Q: What does r2SCAN give for ScZr3S6 [C2/m]?
A: The cell volume (20 atoms) is 414.6 Å³.

Q: What does PBEsol give for TiNbCo2Al2 [Pm, no. 6]?
A: The unit-cell volume (Z = 1) is 81.61 Å³.

Task: estimate the r2SCAN result for Co8Ir15Zn9 [P-6m2, no. 187].
Answer: volume of the conventional unit cell (Z = 1) 425.6 Å³

Task: estimate the LDA result for BiSbSTe2 [C2/m, no. 12].
Answer: cell volume (20 atoms) 598.1 Å³ and volume per atom 29.90 Å³

Q: What does GAM give for Ba4MgTe5 [R-3m, no. 166]?
A: The cell volume V (hexagonal axes) is 1276 Å³ and the number of atoms in the cell is 30.

Q: What does PET-MAD-S 1.6 (machine-learned potential) give for Cu2BiSbS2F4 [Amm2, no. 38]?
A: The unit cell volume (Z = 2) is 346.6 Å³.

Task: estimate the MACE-MPA-0 (machine-learned potential) result for PtAl6 [C2/m, no. 12].
Answer: cell volume V (Z = 2) 221.1 Å³ and volume per atom 15.80 Å³

Task: estimate the PBEsol result for FeCo2Ru5 [Cmmm, no. 65] (remark: not the ground state).
Answer: unit-cell volume 195.6 Å³ and number of atoms in the cell 16